Calculated properties

DFT-r2SCAN run on Nb3C in Pmmn, (010)-oriented surface finished: H2O adsorption energy ΔE_ads in the molecular state from r2SCAN = -1.15 eV
DFT-r2SCAN run on Ti2GaC MAX phase, (10-10)-oriented surface finished: H2O adsorption energy ΔE_ads in the molecular state from r2SCAN = -0.90 eV
DFT-r2SCAN run on Hf5Zr3N2 in C2/m, (20-1) surface finished: H2O adsorption energy ΔE_ads in the molecular state from r2SCAN = -1.13 eV
DFT-r2SCAN run on Co8Ni13B6Sb2 in Fm-3m, (111)-oriented surface finished: H2O adsorption energy ΔE_ads in the molecular state from r2SCAN = -0.44 eV